DFT results

Task: estimate the r2SCAN+rVV10 result for Na5AuSb2 [R-3m].
Answer: unit cell volume (hexagonal axes) 643.9 Å³ and number of atoms in the cell 24